DFT results

rhombohedral K$_2$Mg(CO$_3$)$_2$ [R$\bar{3}$m, #166]
functional: DFT (r2SCAN)
rms displacement at 298 K (K, c): 0.139 Å
rms displacement at 298 K (K, perpendicular to c): 0.100 Å
rms displacement at 298 K (Mg, c): 0.112 Å
rms displacement at 298 K (Mg, perpendicular to c): 0.081 Å
rms displacement at 298 K (C, c): 0.100 Å
rms displacement at 298 K (C, perpendicular to c): 0.083 Å

monoclinic Ca$_3$Ga$_2$N$_4$ [C2/m, #12]
functional: DFT (r2SCAN)
rms displacement at 298 K (Ca, a): 0.074 Å
rms displacement at 298 K (Ca, b): 0.071 Å
rms displacement at 298 K (Ca, c): 0.075 Å
rms displacement at 298 K (Ga, a): 0.072 Å
rms displacement at 298 K (Ga, b): 0.070 Å
rms displacement at 298 K (Ga, c): 0.069 Å

tetragonal Na$_2$Fe$_2$OSe$_2$ [I4/mmm, #139]
functional: DFT (r2SCAN)
rms displacement at 298 K (Se, c): 0.094 Å
rms displacement at 298 K (Se, perpendicular to c): 0.093 Å

VFeP [Pnma]
functional: DFT (r2SCAN)
rms displacement at 298 K (V, a): 0.058 Å
rms displacement at 298 K (V, b): 0.077 Å
rms displacement at 298 K (V, c): 0.057 Å
rms displacement at 298 K (Fe, a): 0.052 Å
rms displacement at 298 K (Fe, b): 0.053 Å
rms displacement at 298 K (Fe, c): 0.054 Å

trigonal CoSnTeO$_6$ [P$\bar{3}$1c, #163]
functional: r²SCAN+U
rms displacement at 298 K (O, c): 0.079 Å
rms displacement at 298 K (O, perpendicular to c): 0.074 Å

gamma-Y$_2$Si$_2$O$_7$
functional: DFT (r2SCAN)
rms displacement at 298 K (Y, a): 0.079 Å
rms displacement at 298 K (Y, b): 0.063 Å
rms displacement at 298 K (Y, c): 0.067 Å
rms displacement at 298 K (Si, a): 0.062 Å
rms displacement at 298 K (Si, b): 0.063 Å
rms displacement at 298 K (Si, c): 0.067 Å

trigonal Sr$_3$Cu$_2$Zn$_2$As$_4$ [P$\bar{3}$m1, #164]
functional: DFT (r2SCAN)
rms displacement at 298 K (Sr, c): 0.091 Å
rms displacement at 298 K (Sr, perpendicular to c): 0.092 Å
rms displacement at 298 K (Cu, c): 0.103 Å
rms displacement at 298 K (Cu, perpendicular to c): 0.093 Å
rms displacement at 298 K (Zn, c): 0.107 Å
rms displacement at 298 K (Zn, perpendicular to c): 0.104 Å

orthorhombic CaNiIn$_2$ [Cmcm, #63]
functional: DFT (r2SCAN)
rms displacement at 298 K (In, a): 0.092 Å
rms displacement at 298 K (In, b): 0.103 Å
rms displacement at 298 K (In, c): 0.085 Å

orthorhombic CuMnSnS$_4$ [Imma, #74]
functional: DFT (r2SCAN)
rms displacement at 298 K (Cu, a): 0.116 Å
rms displacement at 298 K (Cu, b): 0.106 Å
rms displacement at 298 K (Cu, c): 0.111 Å
rms displacement at 298 K (Mn, a): 0.089 Å
rms displacement at 298 K (Mn, b): 0.094 Å
rms displacement at 298 K (Mn, c): 0.094 Å

trigonal Mg$_2$TeSe [P3m1, #156]
functional: r²SCAN+rVV10
rms displacement at 298 K (Mg, c): 0.136 Å
rms displacement at 298 K (Mg, perpendicular to c): 0.133 Å
rms displacement at 298 K (Te, c): 0.126 Å
rms displacement at 298 K (Te, perpendicular to c): 0.128 Å
rms displacement at 298 K (Se, c): 0.121 Å
rms displacement at 298 K (Se, perpendicular to c): 0.118 Å

BaScSe2F [P4/mmm]
functional: DFT (r2SCAN)
rms displacement at 298 K (F, c): 0.076 Å
rms displacement at 298 K (F, perpendicular to c): 0.139 Å

TmNbO4 [C2/c]
functional: DFT (r2SCAN)
rms displacement at 298 K (Tm, a): 0.065 Å
rms displacement at 298 K (Tm, b): 0.064 Å
rms displacement at 298 K (Tm, c): 0.066 Å
rms displacement at 298 K (Nb, a): 0.061 Å
rms displacement at 298 K (Nb, b): 0.067 Å
rms displacement at 298 K (Nb, c): 0.057 Å

monoclinic NiSiSe$_3$ [C2/m, #12]
functional: r²SCAN+rVV10
rms displacement at 298 K (Se, a): 0.151 Å
rms displacement at 298 K (Se, b): 0.091 Å
rms displacement at 298 K (Se, c): 0.125 Å

orthorhombic Y$_3$Ge$_5$ [Fdd2, #43]
functional: DFT (r2SCAN)
rms displacement at 298 K (Y, a): 0.079 Å
rms displacement at 298 K (Y, b): 0.080 Å
rms displacement at 298 K (Y, c): 0.081 Å
rms displacement at 298 K (Ge, a): 0.099 Å
rms displacement at 298 K (Ge, b): 0.101 Å
rms displacement at 298 K (Ge, c): 0.097 Å

trigonal FeInF$_6$ [P$\bar{3}$1c, #163]
functional: r²SCAN+U
rms displacement at 298 K (Fe, c): 0.079 Å
rms displacement at 298 K (Fe, perpendicular to c): 0.089 Å
rms displacement at 298 K (In, c): 0.077 Å
rms displacement at 298 K (In, perpendicular to c): 0.090 Å
rms displacement at 298 K (F, c): 0.119 Å
rms displacement at 298 K (F, perpendicular to c): 0.117 Å

YOF [Pbca]
functional: DFT (r2SCAN)
rms displacement at 298 K (F, a): 0.097 Å
rms displacement at 298 K (F, b): 0.085 Å
rms displacement at 298 K (F, c): 0.085 Å

orthorhombic BaLu$_2$O$_4$ [Pnma, #62]
functional: DFT (r2SCAN)
rms displacement at 298 K (Ba, a): 0.073 Å
rms displacement at 298 K (Ba, b): 0.072 Å
rms displacement at 298 K (Ba, c): 0.082 Å
rms displacement at 298 K (Lu, a): 0.065 Å
rms displacement at 298 K (Lu, b): 0.061 Å
rms displacement at 298 K (Lu, c): 0.064 Å

α-Na$_3$PO$_4$
functional: DFT (r2SCAN)
rms displacement at 298 K (Na, c): 0.139 Å
rms displacement at 298 K (Na, perpendicular to c): 0.116 Å
rms displacement at 298 K (P, c): 0.086 Å
rms displacement at 298 K (P, perpendicular to c): 0.078 Å
rms displacement at 298 K (O, c): 0.118 Å
rms displacement at 298 K (O, perpendicular to c): 0.110 Å

Y2Ag2Te3Se [Cm]
functional: r²SCAN+rVV10
rms displacement at 298 K (Ag, a): 0.148 Å
rms displacement at 298 K (Ag, b): 0.172 Å
rms displacement at 298 K (Ag, c): 0.178 Å
rms displacement at 298 K (Y, a): 0.111 Å
rms displacement at 298 K (Y, b): 0.104 Å
rms displacement at 298 K (Y, c): 0.107 Å